compound; symmetry; system; theory; result
Hf2AuAl2 intermetallic; C2/m; -; r²SCAN; "real dielectric function ε1(633 nm) -0.48; dielectric loss factor ε″ at 633 nm wavelength 19"
Y5PSe4; I4/mmm; -; r²SCAN; "450 nm reflectance 14 %; 550 nm reflectance 25 %; 633 nm reflectance 53 %; 650 nm reflectance 59 %"
Li3ReH6 (lithium rhenium hydride); Fm-3m; -; r²SCAN; volume per atom 8.8 Å³ per atom
Ta12Sn3Sb (tantalum tin antimonide); Pmmm; -; r²SCAN; DOS at the Fermi level 1.00 per eV per atom
La2CoMnO6 (lanthanum cobalt manganese oxide); C2/m; -; r²SCAN+U; "La-site Vzz -9.54 ×10²¹ V/m²; EFG asymmetry parameter η at the La site 0.78; magnitude of CQ(La) 47.5 MHz; highest nuclear quadrupole resonance frequency of lanthanum 9.52 MHz; Co-site Vzz 10.6 ×10²¹ V/m²; EFG asymmetry parameter η at the Co site 0.20"
Y4CuO7 (yttrium copper oxide); C2/m; -; PBEsol; ΔHf -3.10 eV/atom
Ru2AuZn9 intermetallic; P4/mmm; -; r²SCAN; "C11 175 GPa; C12 135 GPa; C13 110 GPa; C33 188 GPa; C44 59.8 GPa; C66 85.1 GPa"
Sr2ZrTiO6; I4/m; (110) surface, ending in Sr2O2 over O, from the bulk band edges; HSE06; surface electron affinity χ 0.71 eV